LaInTeO6 in P312, No. 149; r2SCAN; conduction-band effective mass parallel to the ab plane 0.52 m_0; effective electron mass in the c direction 0.59 m_0
KAgInF6 in C2, No. 5; r2SCAN; me* along b 18 m_0; effective mass of electrons at an angle of 8° to [101] 19 m_0
Cu2AsO5 in Cmcm, No. 63; r2SCAN; me* along b 1.6 m_0; effective electron mass in the a direction 5.2 m_0; effective electron mass in the c direction 5.4 m_0
Sc2InIO8 in Cmmm, No. 65; r2SCAN; effective electron mass in the a direction 0.47 m_0; me* along b 0.54 m_0; effective electron mass in the c direction 0.72 m_0
NiReF6 in P-1; r2SCAN+U+rVV10; electron effective mass in a direction tilted 12 degrees from the c axis 3.3 m_0; conduction-band effective mass at 18° to the b direction 9.4 m_0
ThS3 in P2_1/m, No. 11; r2SCAN+rVV10; effective mass mn* for electrons 3° away from the a axis 0.33 m_0; me* along b 5.2 m_0; electron effective mass at 3° from the normal to the ab plane 6.7 m_0
Rb3La2UTe6 in C2/m; r2SCAN+rVV10; effective electron mass in the a direction 0.49 m_0; me* along b 0.49 m_0; effective electron mass along c* 0.69 m_0
Li3In(PO4)2 in C2/m, No. 12; r2SCAN; me* along b 0.45 m_0; effective mass of electrons at an angle of 11° to [101] 0.67 m_0; electron effective mass in a direction tilted 26 degrees from the c axis 0.83 m_0
copper(II) hexafluorozirconate (CuZrF6) in P-1, No. 2; r2SCAN; effective electron mass in the a direction 10 m_0
titanium dioxide (TiO2) in Pnma, No. 62; r2SCAN; me* along b 1.5 m_0; effective electron mass in the a direction 2.0 m_0; effective electron mass in the c direction 27 m_0 [experimental value: TiO2 (anatase, I41/amd): electron mass = 1 m_e (smallest effective mass, slightly oxygen-deficient), electron mass = 1 m_e (single crystal)]
LaCuTa2O7Cl in P4/mmm, No. 123; r2SCAN; conduction-band effective mass parallel to the ab plane 3.0 m_0; effective electron mass in the c direction 4.1 m_0
K2SeI2Br4 in I4/m, No. 87; r2SCAN+rVV10; conduction-band effective mass parallel to the ab plane 0.73 m_0; effective electron mass in the c direction 0.36 m_0
C12H14Cl2O4 in C2/c; r2SCAN+rVV10; effective electron mass in the c direction 3.6 m_0
YCo3O6 in C2/m, No. 12; r2SCAN+U; effective mass mn* for electrons 10° away from the a axis 1.1 m_0; me* along b 1.3 m_0; electron effective mass at 10° from the normal to the ab plane 1.8 m_0
IrPSe in P2_1/c, No. 14; r2SCAN; me* along b 0.60 m_0; effective mass mn* for electrons 6° away from the a axis 0.74 m_0; electron effective mass at 6° from the normal to the ab plane 1.3 m_0
chromium triiodide (CrI3) in C2/m, No. 12; r2SCAN+U+rVV10; effective mass of electrons at an angle of 11° to [101] 0.97 m_0; me* along b 4.5 m_0; effective mass of electrons at an angle of 12° to [10−1] 4.8 m_0
Rb2GeBr4 in I4/mmm, No. 139; r2SCAN+rVV10; conduction-band effective mass parallel to the ab plane 0.16 m_0; effective electron mass in the c direction 9.5 m_0
C10H12N6O2 in P2_1/c, No. 14; r2SCAN+rVV10; effective electron mass in the a direction 2.4 m_0; effective electron mass along c* 8.0 m_0; me* along b 50 m_0
Co2Ge3O8 in C2/m, No. 12; r2SCAN+U; me* along b 0.31 m_0; electron effective mass in a direction tilted 7 degrees from the c axis 0.36 m_0; effective electron mass at 7° to the a* axis 0.45 m_0
MgHfNi2Bi2 in I-42d, No. 122; r2SCAN; conduction-band effective mass parallel to the ab plane 0.51 m_0; effective electron mass in the c direction 1.3 m_0
C10H8FNO4 in P-1, No. 2; r2SCAN+rVV10; effective mass of electrons at an angle of 3° to [01−1] 3.9 m_0; effective mass of electrons at an angle of 16° to [1−1−1] 14 m_0; effective mass mn* for electrons 14° away from the a axis 40 m_0
Ce(OH)2Cl in P2_1/m, No. 11; r2SCAN+U; me* along b 38 m_0
Ti3W2O12 in Pbcn, No. 60; r2SCAN; effective electron mass in the c direction 0.77 m_0; me* along b 0.86 m_0; effective electron mass in the a direction 15 m_0
RbPN2 in C2/c, No. 15; r2SCAN; electron effective mass at 2° from the normal to the ab plane 0.37 m_0; effective mass mn* for electrons 2° away from the a axis 0.47 m_0; me* along b 0.55 m_0